First-principles data

| Compound | Space group | Case | Functional | Result |
|---|---|---|---|---|
| Ca2Ga3Ge | Pmm2 | - | r2SCAN meta-GGA | unscreened intraband plasma energy 3.51 eV; smallest principal value of unscreened ħω_p 3.25 eV; lowest plasmon energy 13.46 eV; onset of interband transitions 0.62 eV; total solar absorptance of an opaque surface 56 %; visible transmittance T_vis at a film thickness of 10 nm 17 % |
| SrLiSeF | P4/nmm | - | mTASK | electron effective mass 0.51 m_e |
| Ba3(BO3)2 | Pnnm | - | r2SCAN meta-GGA | distance to the convex hull 71 meV/atom; atomization energy per atom 6.19 eV per atom; crystal density 4.68 g/cm^3 |
| marcasite-type iron diphosphide | Pnnm | substitutional Ge on the P site, defect formation energy minimized over growth conditions | r²SCAN with HSE06 band edges | defect formation energy at the valence band maximum (q = -1) 1.99 eV |
| Mn6RhAl | Amm2 | - | r2SCAN meta-GGA | largest site-resolved magnetic moment 3.78 μB; μ_0M_s 0.78 T; modulus of the electron spin polarization P(E_F) 31 %; energy by which FM order is favored over the best competing order -156 meV per magnetic atom |
| ScMg3Pd2 | Fd-3m | - | r2SCAN meta-GGA | real part of the dielectric function at 633 nm -7.2; ε_2 at 633 nm 20 |
| Mg17OsS18 | Pmmm | - | r²SCAN+rVV10 | bulk modulus B 85 GPa |
| lutetium tritelluride | Cmcm | - | r²SCAN+rVV10 | Lu 5d projected DOS at the Fermi level (states/eV per Lu atom) 0.037; Lu 4f projected DOS at the Fermi level (states/eV per Lu atom) 0.001; Te 5s projected DOS at the Fermi level (states/eV per Te atom) 0.017; Te 5p projected DOS at the Fermi level (states/eV per Te atom) 0.23 |